DFT results

DFT (r2SCAN) predicts that Th2N2Se (space group #164) has a highest phonon frequency of 611 cm-1, a highest longitudinal phonon frequency at gamma of 610 cm-1, a mean phonon frequency of 249 cm-1, a Debye temperature of the mean phonon frequency of 479 K, a widest phonon gap of 47 cm-1 and a zero point energy of 46.4 meV/atom.
DFT (r2SCAN) predicts that BaLaGe2 (space group Cmcm) has a states at the Fermi level of 0.25 per eV per atom.
DFT (r2SCAN) predicts that SrNi2AsP (space group #107) has a quadrupole coupling size (Ni) of 5.90 MHz, a highest NQR line (Ni) of 2.96 MHz, a field gradient Vzz (As) of 5.41 ×10²¹ V/m², a field gradient's asymmetry (As) of 0.00, a quadrupole coupling size (As) of 40.7 MHz and a highest NQR line (As) of 20.4 MHz.
DFT (r2SCAN) gives SrRh2 (space group #227) a mean Bader basin volume (Sr) of 16.5 Å³ and a mean Bader basin volume (Rh) of 20.2 Å³.
DFT (r2SCAN) gives Ca2LuS3 (space group P-3m1) a formation energy of -2.32 eV/atom.
dielectric-dependent PBE0 gives an amorphous In2Si2O7/1L-WSe2 gate stack (remark: a learned potential made the glass; this method failed its lab check) a calculated insulator gap of 5.195 eV.
r2SCAN + SOC predicts that arsenic(III) selenide (As2Se3) (space group #164) (remark: The undoped crystal's own electrons and holes change the coefficient by 10 μV/K or more up to 10¹⁸ per cm³ at 600 K and up to 10¹⁹ at 900 K, and the second set's often at heavier doping and lower temperature too. Those values, of which some even have their sign reversed, hang on the gap, and on giving electrons and holes the same relaxation time. r2SCAN usually makes a gap too narrow. HSE06 gives these bands a gap of 0.83 eV) has a undoped Seebeck coefficient (a, 600 K) of -259 μV/K, a undoped Seebeck coefficient (a, 900 K) of -153 μV/K, a undoped Seebeck coefficient (c, 600 K) of 185 μV/K and a undoped Seebeck coefficient (c, 900 K) of 112 μV/K.
r2SCAN+U gives Rb3Ac3PuO8 (space group #166) a sizes of spin moments (with spin-orbit coupling, Pu) of 3.41 μB and a net spin moment (with spin-orbit coupling) of 3.85 μB per formula unit.